r2SCAN + spin-orbit coupling run on AlPSe2S2 (space group P222, no. 16), holes finished: S at carrier concentration 1e+18 cm⁻³ and T = 900 K = 689 μV/K, S at carrier concentration 1e+19 cm⁻³ and T = 900 K = 491 μV/K, S at carrier concentration 1e+20 cm⁻³ and T = 900 K = 294 μV/K, S at carrier concentration 1e+21 cm⁻³ and T = 900 K = 104 μV/K